DFT results

Q: What does r2SCAN meta-GGA give for Ti2AgCuGa2 in P-6m2 (at 12 GPa)?
A: The lowest optical phonon at the zone centre (negative if imaginary) is 79.39 cm⁻¹.

Task: estimate the PET-OMat-S+D3(BJ) (machine-learned potential) result for trigonal AlGa$_{3}$PAs$_{3}$ in P3m1 (-1% biaxial strain in the (0001) plane).
Answer: lowest optical phonon at the zone centre (negative if imaginary) 45.62 cm⁻¹

Task: estimate the Stillinger-Weber (force field) result for orthorhombic Zn$_{6}$SeTe$_{5}$ in Pmm2.
Answer: lowest optical phonon at the zone centre (negative if imaginary) 43.44 cm⁻¹

Q: What does PET-MAD-S 1.6 (machine-learned potential) give for monoclinic HgCu$_{2}$GeTe$_{2}$SSe in Cm?
A: The lowest optical phonon at the zone centre (negative if imaginary) is 31.99 cm⁻¹.